Calculated properties

ScMgZn17 (R3m) | DFT (r2SCAN) | energy above the convex hull: 22 meV/atom | atomization energy per atom: 1.74 eV/atom | N(EF): 0.23 per eV per atom | bare electronic specific heat coefficient γ: 10.5 mJ/(mol K²) | theoretical density: 6.85 g/cm³
B1 scandium monoselenide (ScSe) | r2SCAN+rVV10, harmonic | ratio of the frequencies just above and just below the lowest phonon gap in r2SCAN (1 for a gapless spectrum): 1 | ZPVE (r²SCAN): 29.4 meV/atom | entropy of lattice vibrations at 298 K at the r2SCAN level: 69.4 J/(mol K)
Ba-Mg-Cu-Ga compound BaMgCuGa (R3m) | DFT (r2SCAN) | energy above the convex hull: 98 meV/atom | atomization energy per atom: 2.83 eV/atom | N(EF): 0.46 per eV per atom | bare electronic specific heat coefficient γ: 4.36 mJ/(mol K²) | theoretical density: 4.61 g/cm³
potassium manganese telluride (K₆MnTe₄) (P6₃mc) | r2SCAN+rVV10 | S_vib(50 K): 98 J/(mol K) | S_vib(100 K): 232 J/(mol K) | S_vib(200 K): 404 J/(mol K) | S_vib(298 K): 509 J/(mol K) | S_vib(600 K): 700 J/(mol K) | S_vib(1000 K): 839 J/(mol K)
lanthanum yttrium cobalt phosphide (La₃YCo₈P₈) (P4/mmm) | DFT (r2SCAN) | energy above the convex hull: 0.0 meV/atom | atomization energy per atom: 5.06 eV/atom | N(EF): 0.50 per eV per atom | bare electronic specific heat coefficient γ: 23.6 mJ/(mol K²) | theoretical density: 6.61 g/cm³
Nb-Ir-Pt compound NbIr₂Pt (P4/mmm) | DFT (r2SCAN) | energy above the convex hull: 69 meV/atom | atomization energy per atom: 7.22 eV/atom | N(EF): 0.58 per eV per atom | bare electronic specific heat coefficient γ: 5.44 mJ/(mol K²) | theoretical density: 18.53 g/cm³ | heat of formation with spin-orbit effects included: -0.620 eV/atom
ordered Sc₂Se₀.₅S₂.₅ (C2/m) | DFT (r2SCAN) | S_vib(50 K): 9.0 J/(mol K) | S_vib(100 K): 38.0 J/(mol K) | S_vib(200 K): 96.5 J/(mol K) | S_vib(298 K): 139.5 J/(mol K) | S_vib(600 K): 222.5 J/(mol K) | S_vib(1000 K): 285.0 J/(mol K)
NaGeTeO₅ (C2/c) | DFT (r2SCAN) | energy above the convex hull: 111 meV/atom | atomization energy per atom: 4.16 eV/atom | N(EF): 0.07 per eV per atom | bare electronic specific heat coefficient γ: 1.36 mJ/(mol K²) | theoretical density: 4.78 g/cm³ | heat of formation with spin-orbit effects included: -1.475 eV/atom